Simulation summary

Compound; Space group; Case; Theory; Seebeck coefficient at 300 K (doping 1e+18 per cm³) [μV/K]; Seebeck coefficient at 300 K (doping 1e+19 per cm³) [μV/K]; Seebeck coefficient at 300 K (doping 1e+20 per cm³) [μV/K]; Seebeck coefficient at 300 K (doping 1e+21 per cm³) [μV/K]
B2S2O9; C2; hole-type charge carriers; r2SCAN+SOC; 710; 512; 317; 144